| Crystal | Space group | Method | Energy separation ΔE to the next valence band [eV] |
|---|---|---|---|
| Ag2CaSiF8 | P2/m | r²SCAN | 0.20 |